First-principles data

We ran HSE06 on ZnNi5 (P-62m) and found that its mean density of states in a window of roughly ±0.2 eV centred on E_F is 0.364 states/eV per atom, its spin polarization around the Fermi energy is -36.33 % and its maximum spin magnetic moment on a single atom is 0.832 Bohr magnetons.

When CoNiPd2 (P-6m2) (double counting: fixed, bands: pbesol, kelvin: 600) is calculated with PBEsol+DMFT at 600 K with a fixed double counting, the magnetic-ion share of the DMFT DOS at the gap edge where that share is smaller (0 if gapless or if a wide band sets the gap) is 0.00 % and the DMFT average long-lived local moment per Co atom is 1.73 Bohr magnetons.

When RbNd2CuS4 (Cmcm) is calculated with r2SCAN, the elastic constant C44 is 23.9 GPa, the elastic constant C55 is 28.8 GPa and the elastic constant C66 is 39.6 GPa.

We ran r²SCAN+rVV10 on AcPSe (I4mm) and found that its shortest P–P bond length is 2.26 Å and its d_NN(Ac–Se) is 3.08 Å.

When TiMnCoGe (F-43m) is calculated with r2SCAN (remark: signs depend on the cell's orientation), the piezoelectric stress constant (e14) is -0.69 C/m2.

We ran r²SCAN+rVV10 on BaInAs (101) (Pnma) and found that its surface energy per unit area is 0.72 J m⁻².

When Mg15CdSe8S8 (Fmm2) is calculated with r²SCANh, the ΔH_f is -1.53 eV atom⁻¹.

When LaAlO3 (I4/mcm) is calculated with r2SCAN (remark: has imaginary modes), the static relative permittivity is 27.1. As measured, LaAlO3 (phase not stated) has a static permittivity of 25.

We ran r2SCAN on La3HfN4 (Cmmm) and found that its interband part of Im ε(ω) at a photon energy of 0.5 eV is 6.3, its interband part of Im ε(ω) at a photon energy of 0.75 eV is 3.3, its interband part of Im ε(ω) at a photon energy of 1 eV is 0.94, its interband part of Im ε(ω) at a photon energy of 1.25 eV is 0.68, its interband part of Im ε(ω) at a photon energy of 1.5 eV is 1.8 and its interband part of Im ε(ω) at a photon energy of 2 eV is 2.6.

We ran r²SCAN+U on Co2FeSnO6 (R3) and found that its d_NN(Co–O) is 1.94 Å, its d_NN(Fe–O) is 1.98 Å and its d_NN(Sn–O) is 2.02 Å.

We ran MS2 on La5Ge3 (P6_3/mcm) and found that its ΔH_f is -0.72 eV atom⁻¹.

When SrCu (R-3m) ((0001) plane strained biaxially by -0.75%) is calculated with PBEsol, the average volume per atom is 29.3 Å³/atom.